crystal	symmetry	functional	remark	result
Rb2ZrF6	Cmcm	r2SCAN	-	formation energy relative to the convex hull 0.0 meV atom⁻¹; cohesion energy 5.06 eV/atom; density ρ 4.39 g/cm3
Li<sub>2</sub>PuO<sub>4</sub>	No. 62	r2SCAN	-	formation energy relative to the convex hull 0.0 meV atom⁻¹; cohesion energy 5.09 eV/atom; density ρ 6.73 g/cm3; formation energy with SOC -2.614 eV/atom
K<sub>2</sub>CeSi<sub>6</sub>O<sub>15</sub>	No. 15	r2SCAN	-	formation energy relative to the convex hull 0.0 meV atom⁻¹; cohesion energy 6.20 eV/atom; density ρ 3.08 g/cm3
PaPuO<sub>4</sub>	No. 141	r2SCAN+U	-	formation energy relative to the convex hull 0.0 meV atom⁻¹; density ρ 11.03 g/cm3
Er<sub>2</sub>Co<sub>7</sub>B<sub>3</sub>	No. 191	r2SCAN	-	formation energy relative to the convex hull 26 meV atom⁻¹; density ρ 9.53 g/cm3; total magnetic moment μ<sub>tot</sub> excluding 4f electrons 5.68 μB per formula unit
KAcHfO<sub>4</sub>	No. 107	r2SCAN	-	formation energy relative to the convex hull 6 meV atom⁻¹; cohesion energy 6.47 eV/atom; density ρ 7.73 g/cm3; formation energy with SOC -3.312 eV/atom
WTeBr<sub>9</sub>	No. 11	r2SCAN+U+rVV10	-	formation energy relative to the convex hull 13 meV atom⁻¹; density ρ 4.82 g/cm3
SiBCNH<sub>3</sub>Cl<sub>5</sub>	No. 11	r2SCAN+rVV10	-	formation energy relative to the convex hull 112 meV atom⁻¹; cohesion energy 4.03 eV/atom; density ρ 1.93 g/cm3
KZnSb	No. 194	r2SCAN+rVV10	-	formation energy relative to the convex hull 0.0 meV atom⁻¹; cohesion energy 2.30 eV/atom; density ρ 4.12 g/cm3; formation energy with SOC -0.499 eV/atom
NaYbCu<sub>2</sub>F<sub>8</sub>	No. 97	r2SCAN	-	formation energy relative to the convex hull 0.0 meV atom⁻¹; cohesion energy 4.31 eV/atom; density ρ 5.48 g/cm3; formation energy with SOC -2.831 eV/atom
NaTl<sub>2</sub>MoCl<sub>6</sub>	No. 166	r2SCAN+U+rVV10	-	formation energy relative to the convex hull 5 meV atom⁻¹; density ρ 4.53 g/cm3; formation energy with SOC -1.377 eV/atom
Cs<sub>3</sub>KCd<sub>2</sub>Cl<sub>8</sub>	No. 164	r2SCAN+rVV10	-	formation energy relative to the convex hull 79 meV atom⁻¹; cohesion energy 3.09 eV/atom; density ρ 3.22 g/cm3
RbK2PtO2	Pnnm	r2SCAN	-	formation energy relative to the convex hull 0.0 meV atom⁻¹; cohesion energy 3.40 eV/atom; density ρ 4.66 g/cm3; formation energy with SOC -1.091 eV/atom
InPuBr4	C2/c	r2SCAN+rVV10	-	formation energy relative to the convex hull 47 meV atom⁻¹; cohesion energy 3.54 eV/atom; density ρ 5.29 g/cm3; formation energy with SOC -1.465 eV/atom
CsRbK<sub>2</sub>OBr<sub>2</sub>	No. 107	r2SCAN+rVV10	-	formation energy relative to the convex hull 4 meV atom⁻¹; cohesion energy 3.00 eV/atom; density ρ 3.35 g/cm3
HoPtF7	P21/c	r2SCAN	4f levels left out	formation energy relative to the convex hull 0.0 meV atom⁻¹; density ρ 6.62 g/cm3; formation energy with SOC -2.878 eV/atom
La3Al4	Cmcm	r2SCAN	-	formation energy relative to the convex hull 73 meV atom⁻¹; cohesion energy 4.16 eV/atom; density ρ 4.66 g/cm3
Ba3PtSb2	Pnma	r2SCAN+rVV10	-	formation energy relative to the convex hull 25 meV atom⁻¹; cohesion energy 4.24 eV/atom; density ρ 6.64 g/cm3; formation energy with SOC -1.163 eV/atom
Cs<sub>7</sub>Fe<sub>2</sub>O<sub>8</sub>	No. 14	r2SCAN+U	-	formation energy relative to the convex hull 0.0 meV atom⁻¹; density ρ 4.87 g/cm3
Rb<sub>3</sub>TlAt<sub>4</sub>	No. 139	r2SCAN+rVV10	-	formation energy relative to the convex hull 12 meV atom⁻¹; density ρ 5.42 g/cm3; formation energy with SOC -1.150 eV/atom
C<sub>9</sub>H<sub>14</sub>Br<sub>2</sub>O<sub>2</sub>	No. 2	r2SCAN+rVV10	-	formation energy relative to the convex hull 152 meV atom⁻¹; cohesion energy 4.35 eV/atom; density ρ 2.01 g/cm3
La<sub>2</sub>CoO<sub>5</sub>	No. 1	r2SCAN+U	-	formation energy relative to the convex hull 92 meV atom⁻¹; density ρ 5.66 g/cm3
Cs<sub>2</sub>TeSe<sub>4</sub>	No. 12	r2SCAN+rVV10	-	formation energy relative to the convex hull 0.0 meV atom⁻¹; cohesion energy 2.90 eV/atom; density ρ 4.79 g/cm3; formation energy with SOC -0.779 eV/atom
KNa<sub>3</sub>Au<sub>2</sub>Sb<sub>2</sub>	No. 6	r2SCAN+rVV10	-	formation energy relative to the convex hull 18 meV atom⁻¹; cohesion energy 2.70 eV/atom; density ρ 5.69 g/cm3; formation energy with SOC -0.504 eV/atom